Calculated properties

Compound; Space group; Method; Result
Ba6Fe4La2O15; No. 9; r2SCAN+U; "nearest neighbours (Fe–O) 1.85 Å; nearest neighbours (La–O) 2.38 Å; nearest neighbours (Ba–O) 2.56 Å"
KNdTe4; No. 125; r2SCAN+rVV10; "nearest neighbours (Te–Te) 2.79 Å; nearest neighbours (Nd–Te) 3.27 Å; nearest neighbours (K–Te) 3.61 Å"
r-boron nitride; No. 160; r2SCAN+rVV10; nearest neighbours (B–N) 1.44 Å
Cs3Y3ZrSe8; R-3m; r2SCAN+rVV10; "nearest neighbours (Zr–Se) 2.74 Å; nearest neighbours (Y–Se) 2.85 Å; nearest neighbours (Cs–Se) 3.56 Å"
AtBa2Sb; No. 166; r2SCAN+rVV10; "nearest neighbours (Ba–Sb) 3.43 Å; nearest neighbours (Ba–At) 3.78 Å"
C19H17BrO2; No. 2; r2SCAN+rVV10; "nearest neighbours (C–H) 1.08 Å; nearest neighbours (C–O) 1.21 Å; nearest neighbours (C–C) 1.33 Å; nearest neighbours (C–Br) 1.89 Å"
CaPu2F11; Ibam; r2SCAN+U; "nearest neighbours (Pu–F) 2.11 Å; nearest neighbours (Ca–F) 2.36 Å"
K3NaOs2O9; P63/mmc; r2SCAN; "nearest neighbours (Os–O) 1.78 Å; nearest neighbours (Na–O) 2.29 Å; nearest neighbours (K–O) 2.90 Å"
Ba2Bi2CuPd; No. 187; r2SCAN+rVV10; "nearest neighbours (Cu–Bi) 2.70 Å; nearest neighbours (Pd–Bi) 2.70 Å; nearest neighbours (Ba–Pd) 3.61 Å"
Mn3Fe; P4/mmm; r2SCAN; "nearest neighbours (Mn–Fe) 2.62 Å; nearest neighbours (Mn–Mn) 2.62 Å"
Rh5V3; No. 65; r2SCAN; nearest neighbours (V–Rh) 2.57 Å
N3Sr3W; No. 63; r2SCAN; "nearest neighbours (W–N) 1.88 Å; nearest neighbours (Sr–N) 2.62 Å"
GeHfNi5; No. 123; r2SCAN; "nearest neighbours (Ni–Ge) 2.34 Å; nearest neighbours (Hf–Ni) 2.61 Å; nearest neighbours (Ni–Ni) 2.61 Å"
K3Sb2Se6Y; No. 12; r2SCAN+rVV10; "nearest neighbours (Y–Se) 2.88 Å; nearest neighbours (Sb–Se) 2.89 Å; nearest neighbours (K–Se) 3.27 Å"
Ca3Cu4Zn4; No. 71; r2SCAN; "nearest neighbours (Cu–Cu) 2.43 Å; nearest neighbours (Cu–Zn) 2.43 Å; nearest neighbours (Ca–Cu) 3.10 Å"
AgCuHgSe4Sn; No. 82; r2SCAN+rVV10; "nearest neighbours (Cu–Se) 2.41 Å; nearest neighbours (Sn–Se) 2.58 Å; nearest neighbours (Ag–Se) 2.62 Å; nearest neighbours (Hg–Se) 2.67 Å"